Computed values

DFT (r2SCAN) run on tetragonal sodium manganese sulfide Na5MnS4 [P-42m] finished: unit cell volume = 235.9 Å³, number of atoms in the cell = 10
BLYP run on orthorhombic ordered In0.5Ga0.5As0.5Sb0.5 [Pmm2] finished: unit cell volume = 128.3 Å³, number of atoms in the cell = 4